DFT results

Within r²SCAN+D4, TmNi2B2C (space group I4/mmm) (remark: 4f moments left out) is found to have a net magnetic moment of 0.0 μB per atom.